Calculated properties

With PBEsol, we obtain for LiScRhP in F$\bar{4}$3m (remark: without LO-TO splitting) a highest phonon wavenumber at q = 0 (without LO–TO splitting) of 410 cm⁻¹. With HSE06, we obtain for ytterbium orthoarsenate (YbAsO$_4$) in I4$_1$/amd (-3% uniaxial strain along [001]) an average transverse strain of 1.007 %. With r2SCAN, we obtain for Fr$_2$EuAgF$_6$ in Fm$\bar{3}$m a Bader volume averaged over Fr sites of 37.6 Å3, a Bader volume averaged over Ag sites of 18.9 Å3, a Bader volume averaged over Eu sites of 15.0 Å3 and a Bader volume averaged over F sites of 15.9 Å3. Calculations on holes in Al$_{10}$Si$_2$O$_{19}$ in Pm with r2SCAN with spin–orbit coupling (remark: The holes are so heavy that they may hop rather than move in bands, which the calculation assumes) yield a thermoelectric power at 600 K and a carrier density of 1e+18 cm⁻³ of 797 uV/K, a thermoelectric power at 600 K and a carrier density of 1e+19 cm⁻³ of 599 uV/K, a thermoelectric power at 600 K and a carrier density of 1e+20 cm⁻³ of 399 uV/K and a thermoelectric power at 600 K and a carrier density of 1e+21 cm⁻³ of 191 uV/K. With r2SCAN, we obtain for Ni$_2$PdPt in Cmmm an interband contribution to ε$_2$ at 3 eV of 11 and an interband contribution to ε$_2$ at 5 eV of 5.1. Calculations on rubidium guanidinate (CH$_4$N$_3$Rb) in Pnma with HSE06 yield an ion-clamped dielectric constant of 2.82, an index of refraction (n) of 1.68, a birefringence δ of 0.124, a below-gap reflectance of 0.064 and an electronic polarizability α$_e$ of 8.00 Å³ per formula unit. With r2SCAN+U, we obtain for Li3Fe2RhO6 in C2/m an average Li Bader charge of 0.91 e, an average Fe Bader charge of 1.86 e, an average Rh Bader charge of 1.28 e and an average O Bader charge of -1.29 e. With BEEF-vdW, we obtain for K$_2$TeCl$_4$ in I4/mmm an effective mass of electrons of 0.89 m_e. With r2SCAN, we obtain for SrLa$_2$WO$_7$ in P2$_1$/c a mean atomic volume of 14.2 Å³ per atom. With HSE06, we obtain for Cu2BeSnS4 in I-42m a net magnetic moment μ of 0.00 μ_B/atom. With r2SCAN+rVV10 with HSE06 band edges, we obtain for the ZrSiO$_4$(101) (zircon structure)–Bi(0001) interface a Φ$_{Bn}$ of 3.35 eV. Calculations on a neutral vacancy on the Ti sublattice in a sheet of Ti$_2$ZrMoTe$_8$ (24-atom cell) with mBEEF (remark: not the ground state) yield a mean density of states in a window of roughly ±0.4 eV centred on E$_F$ of 0.440 states/eV per atom, a spin polarization P close to the Fermi level of 28.22 % and a maximum site-projected spin moment of 1.666 μB. With PET-MAD-S 1.6+D3(BJ) (machine-learned potential), we obtain for Ba$_2$SrPbS$_4$ in P2/m a mean atomic volume of 29.5 Å³ per atom. Calculations on Cu4Au3Ga2 in C2/m with r2SCAN yield a CIELAB lightness L* of 85, a redness (a*) of 2, a CIELAB b* of 8 and a CIE 1976 a,b chroma of 8. With r2SCAN, we obtain for La3ZnGe2 in Pnma a net magnetic moment μ of 0.17 μ_B/atom. With r2SCAN, we obtain for the CaPtSi$_3$ (001) surface in I4mm (terminated by a half-occupied layer of Ca, with Si beneath and, on the other side, terminated by a half-occupied layer of Ca, with Pt beneath) a mean specific surface energy of 1.40 J/m2 and a half the trace of the mean surface stress tensor (tensile positive) of 0.0 N/m.